First-principles data

HoPmRb2S4 (No. 10) was studied in r²SCAN+rVV10, where its volume equals 27.6 Å³/atom.
Within optB88-vdW, the (100) surface of Hf2ZrCN2 (Immm) (9.7 Å film) is found to have a work function of 3.42 eV.